CaPtSn in Pnma; r2SCAN; unit cell volume: 268.4 Å³; number of formula units Z: 4